Calculations on BaHgSn (P63/mmc) with GGA-PBE yield a volume of the conventional unit cell (Z = 2) of 209.5 Å³.

With r2SCAN meta-GGA, we obtain for B1 cadmium sulphide a conventional cell volume (8 atoms) of 162.7 Å³.

With r2SCAN+rVV10, we obtain for RuNb2O7 (C2/m) a unit cell volume (60 atoms) of 800.4 Å³.

Calculations on ZnFeGe2O6 (C2/c) with r2SCAN+U yield a conventional cell volume of 452.8 Å³ and a number of atoms in the cell of 40.

Calculations on cobalt monoboride (CoB) (Cmcm) with GGA-PBE yield a volume of the unit cell of 62.44 Å³ and a number of atoms in the cell of 8.

Calculations on InGeTe3 (R-3) with PET-MAD-S 1.6+D3(BJ) (machine-learned potential) yield a cell volume (hexagonal axes, Z = 6) of 929.8 Å³.

With r2SCAN meta-GGA, we obtain for RuIrAgCu (P3m1) a volume of the conventional unit cell of 56.92 Å³ and a number of atoms in the cell of 4.

Calculations on RuCo (Pm-3m) with DFT-LDA yield a unit cell volume (Z = 1) of 23.41 Å³.

Calculations on niobium (Nb) with r2SCAN meta-GGA yield a unit cell volume (2 atoms) of 36.05 Å³.

With SevenNet-0 (machine-learned potential), we obtain for ZrNbCN (Pmma) a conventional cell volume (Z = 2) of 95.42 Å³.

With PET-OMAD-S+D3(BJ) (machine-learned potential), we obtain for Ga2TeSe (P-3m1) a unit cell volume of 406.8 Å³ and a number of atoms in the cell of 16.

Calculations on Mg3Ti2B10 (Cmmm) with r2SCAN meta-GGA yield a cell volume V (Z = 2) of 271.5 Å³.

With r2SCAN+U, we obtain for Lu2MnO4 (Cccm) a cell volume (Z = 4) of 386.4 Å³.

With r2SCAN meta-GGA, we obtain for Al2GeS4 (C2/m) a volume of the conventional unit cell (Z = 2) of 268.2 Å³.

With r2SCAN meta-GGA, we obtain for Mg5Pd2In4 (P21/c) a unit cell volume of 458.5 Å³ and a number of formula units Z of 2.

Calculations on LaY3Co2 (C2/m) with r2SCAN meta-GGA yield a cell volume (Z = 4) of 636.0 Å³.

With r2SCAN meta-GGA, we obtain for Na2Mg2FeH8 (Pbam) a unit cell volume (Z = 2) of 253.2 Å³.

With HSE06 hybrid DFT, we obtain for ZrV2N (P4/nmm) a unit-cell volume (Z = 2) of 102.6 Å³.

Calculations on NbRu (Cmmm) with r2SCAN+SOC yield a unit cell volume (8 atoms) of 126.2 Å³ and a volume per atom of 15.78 Å³.

With r2SCAN meta-GGA, we obtain for LiMnC2O6 (R-3) a cell volume (hexagonal axes, 30 atoms) of 275.8 Å³.

With r2SCAN meta-GGA, we obtain for HfIrSi (P-62m) a unit-cell volume (9 atoms) of 140.5 Å³.

Calculations on monoclinic triiron tetraselenide (C2/m) with r2SCAN+rVV10 yield a volume of the conventional unit cell (Z = 2) of 264.3 Å³.

With HISS, we obtain for Ca4Cd3Ag (Im-3m) a conventional cell volume of 454.1 Å³ and a number of atoms in the cell of 16.

With GGA-PBEsol, we obtain for Fe4CoPd3 (P4/mmm) a unit cell volume (8 atoms) of 101.3 Å³.

With PBE+D3(BJ), we obtain for PbSiP2 (P3m1) a conventional cell volume of 101.5 Å³, a number of formula units Z of 1 and a volume per atom of 25.37 Å³.

Calculations on LiCrSiO4 (Pnma) with PBE+U yield a unit cell volume of 280.3 Å³ and a number of atoms in the cell of 28.

With r2SCAN+SOC, we obtain for VMoIrRh (Pmmm) a volume of the conventional unit cell of 56.33 Å³, a number of formula units Z of 1 and a volume per atom of 14.08 Å³.

With PET-OMat-S (machine-learned potential), we obtain for half-Heusler MgNiBi a unit-cell volume (12 atoms) of 245.3 Å³.

With HSE06 hybrid DFT, we obtain for YGe2 (P6/mmm) a unit cell volume of 64.60 Å³ and a number of formula units Z of 1.

With AM05, we obtain for nickel (Ni) a conventional cell volume of 41.51 Å³, a number of atoms in the cell of 4 and a volume per atom of 10.38 Å³.

Calculations on NbTe2 (R3m) with HSE06+D3(BJ) yield a unit cell volume (hexagonal axes, 9 atoms) of 217.6 Å³ and a volume per atom of 24.18 Å³.

With PET-OMAD-S (machine-learned potential), we obtain for W3MoAl2C2 (P3m1) a unit cell volume of 105.1 Å³ and a number of formula units Z of 1.